DFT results

r2SCAN+D3(BJ) gives AsPO2F6 (P-1) (at 4 GPa) (remark: without LO-TO splitting) a highest zone-center phonon of 1209 cm-1.
HSE06 predicts that IrCu (R-3m, No. 166) (remark: without LO-TO splitting) has a highest zone-center phonon of 245 cm-1.
r²SCAN predicts that Sc2Ni2Si (Immm, No. 71) ((001) in-plane biaxial strain of -0.75%) (remark: without LO-TO splitting) has a highest zone-center phonon of 399 cm-1.
MACE-MPA-0 (machine-learned potential) gives RbLi2CuS2 (I4/mmm, No. 139) (remark: without LO-TO splitting) a highest zone-center phonon of 417 cm-1.
PBEsol predicts that Fe3Ir13 (Amm2, No. 38) (remark: without LO-TO splitting) has a highest zone-center phonon of 227 cm-1.
PBEsol+D3(BJ) predicts that Na2CuGaF6 (C2/m) (on the lattice of Ag2CuGaF6) (remark: without LO-TO splitting) has a highest zone-center phonon of 537 cm-1.
LDA predicts that D022 titanium trialuminide (I4/mmm, No. 139) (remark: without LO-TO splitting) has a highest zone-center phonon of 357 cm-1.
SevenNet-0 (machine-learned potential) gives L21 VCo2Al (remark: without LO-TO splitting) a highest zone-center phonon of 264 cm-1.